{"compound": "Ni5Pt7", "space_group": "#5", "method": "r2SCAN", "resistivity times mean free path along worst axis [×10⁻¹⁶ Ω m²]": 11.8, "spin polarisation of current [%]": 41}
{"compound": "SrNi2Ir3", "space_group": "#191", "method": "r2SCAN", "resistivity times mean free path along worst axis [×10⁻¹⁶ Ω m²]": 10.7}
{"compound": "NbV3Ru2", "space_group": "#65", "method": "r2SCAN", "resistivity times mean free path along worst axis [×10⁻¹⁶ Ω m²]": 16.2}
{"compound": "Cu6MnWSe8", "space_group": "#115", "method": "r2SCAN", "resistivity times mean free path along worst axis [×10⁻¹⁶ Ω m²]": 260, "spin polarisation of current [%]": 100}
{"compound": "HfCrGe", "space_group": "#139", "method": "r2SCAN", "resistivity times mean free path along worst axis [×10⁻¹⁶ Ω m²]": 36.6}
{"compound": "Ag2Ga2Bi", "space_group": "I4/mmm", "method": "r2SCAN", "resistivity times mean free path along worst axis [×10⁻¹⁶ Ω m²]": 14.7}
{"compound": "Cs2Tl3OsO6", "space_group": "#12", "method": "r2SCAN", "resistivity times mean free path along worst axis [×10⁻¹⁶ Ω m²]": 274, "spin polarisation of current [%]": 100}
{"compound": "Y8CP3S3", "space_group": "#166", "method": "r2SCAN", "resistivity times mean free path along worst axis [×10⁻¹⁶ Ω m²]": 26.3}
{"compound": "Zr3Ir2AuAl3", "space_group": "P-62m", "method": "r2SCAN", "resistivity times mean free path along worst axis [×10⁻¹⁶ Ω m²]": 186}
{"compound": "Zr4Pt2O", "space_group": "#139", "method": "r2SCAN", "resistivity times mean free path along worst axis [×10⁻¹⁶ Ω m²]": 57.1}
{"compound": "CaCo2Ga2", "space_group": "#139", "method": "r2SCAN", "resistivity times mean free path along worst axis [×10⁻¹⁶ Ω m²]": 223}
{"compound": "PdPtCu4", "space_group": "#63", "method": "r2SCAN", "resistivity times mean free path along worst axis [×10⁻¹⁶ Ω m²]": 14.8}
{"compound": "YRhInAl4", "space_group": "#123", "method": "r2SCAN", "resistivity times mean free path along worst axis [×10⁻¹⁶ Ω m²]": 33.8}
{"compound": "Sr2PtSn2", "space_group": "#12", "method": "r2SCAN", "resistivity times mean free path along worst axis [×10⁻¹⁶ Ω m²]": 51.2}
{"compound": "ScAgSb2", "space_group": "#129", "method": "r2SCAN", "resistivity times mean free path along worst axis [×10⁻¹⁶ Ω m²]": 53.8}
{"compound": "Mn3Pd12Ga", "space_group": "P4/mmm", "method": "r2SCAN", "resistivity times mean free path along worst axis [×10⁻¹⁶ Ω m²]": 11.3, "spin polarisation of current [%]": 19}
{"compound": "Ru2ZrGa", "space_group": "#123", "method": "r2SCAN", "resistivity times mean free path along worst axis [×10⁻¹⁶ Ω m²]": 13.1}
{"compound": "Zr2Ir3Si4", "space_group": "#64", "method": "r2SCAN", "resistivity times mean free path along worst axis [×10⁻¹⁶ Ω m²]": 42.0}
{"compound": "HfTi2As2", "space_group": "#127", "method": "r2SCAN", "resistivity times mean free path along worst axis [×10⁻¹⁶ Ω m²]": 27.9}
{"compound": "Sr2Pt3Ga4Al", "space_group": "#115", "method": "r2SCAN", "resistivity times mean free path along worst axis [×10⁻¹⁶ Ω m²]": 36.3}
{"compound": "YPd4Zn8", "space_group": "#139", "method": "r2SCAN", "resistivity times mean free path along worst axis [×10⁻¹⁶ Ω m²]": 17.7}
{"compound": "Y4C2TeSe", "space_group": "P-6m2", "method": "r2SCAN", "resistivity times mean free path along worst axis [×10⁻¹⁶ Ω m²]": 283}
{"compound": "ScFe3Co8Ga4", "space_group": "#166", "method": "r2SCAN", "resistivity times mean free path along worst axis [×10⁻¹⁶ Ω m²]": 18.7, "spin polarisation of current [%]": 85}
{"compound": "YPdPt2", "space_group": "#123", "method": "r2SCAN", "resistivity times mean free path along worst axis [×10⁻¹⁶ Ω m²]": 15.0}
{"compound": "Ta4Co3", "space_group": "#191", "method": "r2SCAN", "resistivity times mean free path along worst axis [×10⁻¹⁶ Ω m²]": 14.8}
{"compound": "Ho2ReC2", "space_group": "#62", "method": "r2SCAN", "resistivity times mean free path along worst axis [×10⁻¹⁶ Ω m²]": 32.0}
{"compound": "MgRh6SiAs3", "space_group": "#187", "method": "r2SCAN", "resistivity times mean free path along worst axis [×10⁻¹⁶ Ω m²]": 20.2}
{"compound": "YPd4In2Al", "space_group": "#166", "method": "r2SCAN", "resistivity times mean free path along worst axis [×10⁻¹⁶ Ω m²]": 14.3}
{"compound": "Ni2TiGa", "space_group": "#194", "method": "r2SCAN", "resistivity times mean free path along worst axis [×10⁻¹⁶ Ω m²]": 15.7}
{"compound": "CrNi5As", "space_group": "#123", "method": "r2SCAN", "resistivity times mean free path along worst axis [×10⁻¹⁶ Ω m²]": 14.3, "spin polarisation of current [%]": 29}
{"compound": "Hf2NbRh", "space_group": "P4/mmm", "method": "r2SCAN", "resistivity times mean free path along worst axis [×10⁻¹⁶ Ω m²]": 17.2}
{"compound": "La2Ni4Sn3Sb", "space_group": "#115", "method": "r2SCAN", "resistivity times mean free path along worst axis [×10⁻¹⁶ Ω m²]": 25.2}